First-principles data

Ga₃IrV₁₂ in Pmmm by r2SCAN meta-GGA → plasma frequency ω_p 1.99 eV, root mean square (RMS) electron velocity on the Fermi surface 1.36 ×10⁵ m/s, bulk resistivity × electron mean free path 18.6 ×10⁻¹⁶ Ω m², ω_p,min 1.93 eV, Drude plasma energy (maximum over directions) 2.02 eV, ρλ product along the best axis 18.4 ×10⁻¹⁶ Ω m²
InNaS₂ in R3̄m by r²SCAN+rVV10 → density 4.06 g/cm^3, energy above the lowest-energy combination of other phases -81 meV per atom, cohesive energy E_c 3.60 eV atom⁻¹
Ti₈CaS₁₆ in P3̄m1 by r²SCAN+rVV10 → stiffness coefficient c11 145 GPa, stiffness coefficient c12 32.6 GPa, stiffness coefficient c13 14.7 GPa, stiffness coefficient c33 54.8 GPa, stiffness coefficient c44 15.7 GPa, stiffness coefficient c14 -0.9 GPa
NiRu₂Si in P4/mmm by r2SCAN meta-GGA → calculated energy band gap 0.00 eV